Calculated properties

1. Co2Si2TaV (Pmn21, orthorhombic): DFT (r2SCAN) shear elastic modulus 137 GPa, E 341 GPa
2. GeSi5Y4 (C2/m, monoclinic), under uniaxial strain of +0.5% in the [001] direction: DFT (r2SCAN) DOS within ~0.2 eV of EF 0.256 states/eV per atom, E_strain 0.238 meV per atom, stress along the uniaxial loading direction (positive for tension) 0.554 GPa
3. NaK2Cl3 (I4/mmm): DFT (r2SCAN) lowest zone-center optical phonon frequency (negative if imaginary) 48.12 cm⁻¹, average high-frequency dielectric constant 2.295, long-wavelength refractive index n∞ averaged over polarisation directions 1.515, birefringence (ne − no) -0.002
4. Cu4Hf3Si4 (Immm, orthorhombic): DFT (r2SCAN) bare plasma frequency ωpl 3.87 eV, square root of the mean-square Fermi velocity 5.64 ×10⁵ m/s, λ × ρ0 19.4 ×10⁻¹⁶ Ω m², minimum unscreened plasma frequency 3.63 eV, max. plasma freq. 4.00 eV, ρλ along the most favorable axis 18.7 ×10⁻¹⁶ Ω m²
5. Li2CuIn (F-43m), (110) surface: DFT (r2SCAN) E_vac − EF 3.84 eV
6. BaSrNiRh (R3m): r²SCAN+rVV10 bulk modulus 25 GPa
7. Ba3O7Sn2 (Cmmm, orthorhombic), (001) in-plane biaxial strain of +2%: hybrid DFT (HSE06) computed lowest direct bandgap 3.431 eV
8. Al5FeHf (P4/mmm, tetragonal): DFT (r2SCAN) density of states at the Fermi level with spin-orbit coupling 0.42 per eV per atom, cohesive energy per atom with spin-orbit coupling (SOC) 4.42 eV per atom
9. CrV4S8 (P63/mmc): DFT (r2SCAN) elastic constant C11 169 GPa, elastic constant C12 20.9 GPa, elastic constant C13 24.2 GPa, elastic constant C33 121 GPa, elastic constant C44 55.0 GPa
10. O5Rb2Ti2 (P-43m, cubic): DFT (r2SCAN) shear elastic modulus 10 GPa, E 26 GPa
11. AlBa2ScTe5 (Cmc21, orthorhombic): r²SCAN+rVV10 largest phonon frequency in the Brillouin zone 358 cm⁻¹, highest Γ-point LO phonon wavenumber 358 cm⁻¹, average phonon frequency 119 cm⁻¹, first-moment Debye temperature 229 K, width of the largest phonon bandgap 31 cm⁻¹, ZPVE 22.2 meV per atom
12. EuAgP (P63/mmc), (10-10) surface, ending in half a plane of Eu over AgP: DFT (r2SCAN) Δz of surface Eu (positive away from the slab center) -0.35 angstrom
13. HgNb3 (Pm-3n, cubic): WC DOS within ~0.2 eV of EF 1.555 states/eV per atom
14. AlIr2Y2 (C2/c, monoclinic), recoil-free γ-ray resonance absorption by iridium-193: DFT (r2SCAN) isomer shift at Ir nuclei with respect to a metallic Ir absorber 1.57 mm/s
15. NaLiCe2Br8 (P2/m): hybrid DFT (HSE06) size of the largest magnetic moment inside any cerium atomic sphere 0.99 μ_B
16. CsVAs2 (Fd-3m): DFT (PBEsol) bulk modulus 42 GPa